Computed values

* xenotime YPO4 [I41/amd], O-site Cl (Cl_O): r2SCAN with HSE06 band edges emission width at 300 K (hole capture at charge -1) 0.92 eV
* TiMoSi6C8 [R3m]: PBEsol volume 10.9 Å³ per atom
* CrGa2TeO8 [Cmmm]: LAK net moment 0.17 μB per atom
* Nb2Ta2GeSi [P4mm]: PET-OMat-S (machine-learned potential) volume 17.0 Å³ per atom
* orthorhombic Sr2Si, Si vacancy (V_Si): HSE06 (remark: further charges may be stable) transition level above valence band (+2/+1) 0.63 eV, transition level below conduction band (+2/+1) 0.19 eV
* TiV3W2 [P-3m1]: r²SCAN electrons per atom (filled shells, Ti 3d) 2.8, band centre from the Fermi level (filled shells, Ti 3d) -1.24 eV, electrons per atom (filled shells, V 3d) 4.0, band centre from the Fermi level (filled shells, V 3d) -1.72 eV, electrons per atom (filled shells, W 5d) 5.1, band centre from the Fermi level (filled shells, W 5d) -2.37 eV
* Co3Ge7 [Im-3m]: r²SCAN highest phonon energy 38 meV
* cubic CsPbCl3(100)/tetragonal SrTiN2(001) stack: r2SCAN+rVV10 with HSE06 band edges valence offset (film less substrate) 0.336 eV, conduction offset (film less substrate) -0.0286 eV
* VScN2 [Fd-3m], double counting: following, bands: r2scan, kelvin: 600: r2SCAN+DMFT at 600 K, paramagnetic paramagnet's gap by DMFT 0.0 eV, paramagnet's largest lasting local moment along one axis by DMFT 0.54 μB, largest instantaneous local moment along one axis by DMFT 1.77 μB
* KLiB2O4 [I-4]: SOGGA volume 9.0 Å³ per atom
* Rh3CoAs4S4 [R3]: rSCAN mean electron mass 0.55 electron masses
* Os2YbSi2 [I4/mmm]: r²SCAN sizes of spin moments (with spin-orbit coupling, Yb) 0.21 μB
* Al5RhCo4 [P4/mmm]: optB88-vdW (remark: doubtful) density of states within about 0.2 eV of the Fermi level 0.459 states/eV per atom
* Ta2SrSi2C [P4/mmm]: SOGGA11 (remark: without LO-TO splitting) top optical phonon 627 cm⁻¹
* Mg2TaMoO6 [R3]: r2SCAN+U shear modulus 93.9 GPa, Young's modulus 241 GPa, Poisson ratio 0.28, density 6.30 g/cm³, hydrostatic bulk modulus 183 GPa, universal anisotropy index 0.23
* Fe2CoSr3O9 [C2/m]: r2SCAN+U shear modulus 94.0 GPa, Young's modulus 233 GPa, Poisson ratio 0.24, density 5.60 g/cm³, hydrostatic bulk modulus 149 GPa, universal anisotropy index 0.04